At the DFT-r2SCAN level, Fe13Zn3 in Amm2 (remark: 40% if the elements aren't told apart) shows a percentage area of the main crystallographic form in the equilibrium habit of 33 %.